When MgMn2O4 (I41/a) is calculated with r2SCAN+SOC, the MAE/V is -2.30 MJ/m³ and the MAE is -0.54 meV per magnetic atom.
When C6H28As4N2O20Zn4 (P-1, No. 2) is calculated with r2SCAN+rVV10, the nitrogen electric field gradient (V_zz) is -3.49 ×10²¹ V/m², the η_Q(N) is 0.10, the N quadrupolar coupling magnitude is 1.72 MHz and the highest ν_NQR(N) is 1.34 MHz.
We ran r2SCAN meta-GGA on Ti2Ni2Sn (P4_2/mnm, No. 136) and found that its phonon contribution to the Helmholtz free energy (T = 50 K) is 34 meV per atom, its phonon contribution to the Helmholtz free energy (T = 100 K) is 31 meV per atom, its phonon contribution to the Helmholtz free energy (T = 200 K) is 16 meV per atom, its phonon contribution to the Helmholtz free energy (T = 298 K) is -11 meV per atom, its phonon contribution to the Helmholtz free energy (T = 600 K) is -134 meV per atom and its phonon contribution to the Helmholtz free energy (T = 1000 K) is -357 meV per atom.
We ran r2SCAN+SOC on Lu3ScC2F4 (Cm, No. 8) (remark: doubtful: it includes the strain energy of another functional's geometry) and found that its E_f is -2.7 eV per atom.
We ran r2SCAN meta-GGA on BaLaSn2Ge2 (P-3m1, No. 164) and found that its density of states N(E) averaged over approximately E_F ± 0.2 eV is 0.454 states/eV per atom, its orientationally averaged unscreened plasma frequency is 3.508 eV, its free-carrier plasma energy in the ab plane is 4.107 eV, its c-axis unscreened plasma energy is 1.785 eV, its mean ρ_0 × λ over crystal directions is 25.33 10⁻¹⁶ Ω m² and its product of resistivity and electron mean free path in the ab plane is 19.15 10⁻¹⁶ Ω m².
When rhombohedral Fe3B7O13Cl is calculated with HSE06 hybrid DFT, the maximum absolute local magnetic moment on Fe (atomic-sphere integration) is 3.42 Bohr magnetons.
When HgZn4S2Se3 (Cm, No. 8) is calculated with r2SCAN meta-GGA, the unit-cell edge length a is 6.920 Å, the unit-cell parameter b is 4.001 Å, the c-axis length is 16.56 Å, the density is 5.582 g/cm3, the mean nearest-neighbour distance is 2.405 Å and the average distance from Zn to its 4 nearest neighbors is 2.428 Å.
We ran r2SCAN meta-GGA on Sr2CuO4 (I4/mmm, No. 139) and found that its interband ε_2 at 0.5 eV is 12, its interband ε_2 at 0.75 eV is 6.4, its interband ε_2 at 1 eV is 4.1, its interband ε_2 at 1.25 eV is 5.2, its interband ε_2 at 1.5 eV is 6.5 and its interband ε_2 at 2 eV is 5.1.
We ran r2SCAN+rVV10 on AgBiMgCl6 (P-31c) and found that its E_f is -1.4 eV per atom.
We ran r2SCAN meta-GGA on Ti5Nb (Amm2, No. 38) and found that its density is 5.24 g/cm3.
We ran r2SCAN with HSE06 band edges on Mo_Mg in Sr2MgMoO6 (I4/m, No. 87) (Δμ at the growth limit of lowest defect ΔH_f) (remark: further charges may be stable) and found that its E_form (E_F at midgap) is -5.60 eV.
We ran r2SCAN meta-GGA on Mg3RuO5 (Cmme, No. 67) (remark: the magnetic order is undecided) and found that its largest atomic magnetic moment is 1.16 Bohr magnetons, its magnetization is 0.00 T and its energetic preference for ferromagnetism over the lowest-lying alternative ordering is -10 meV per magnetic atom.